1. Sc2RuB6 (space group P6/mmm): DFT-PBE volume of the unit cell 83.70 Å³, number of formula units Z 1
2. LuBrI2 (space group P2_1/m, #11): HSE06+D3(BJ) volume of the unit cell (Z = 2) 274.1 Å³
3. MoMnP (space group P-62m): DFT-r2SCAN volume of the unit cell (9 atoms) 114.9 Å³
4. VSeF2 (space group P2_1/c, #14): r2SCAN+U+rVV10 volume of the unit cell (Z = 4) 271.0 Å³
5. AuCl3 (space group P21/c): DFT-PBE (remark: it relaxed far from the starting structure) volume of the unit cell 546.1 Å³, number of formula units Z 4, volume per atom 34.13 Å³
6. Ga3PSb2 (space group I-4m2, #119): DFT-r2SCAN volume of the unit cell 309.2 Å³, number of atoms in the cell 12
7. ordered Mg0.75Zn0.25Se (space group I-42m, #121): DFT-r2SCAN volume of the unit cell (16 atoms) 406.1 Å³
8. BaRhO3 (space group R-3c, #167): DFT-r2SCAN volume of the unit cell (hexagonal axes) 389.7 Å³, number of formula units Z 6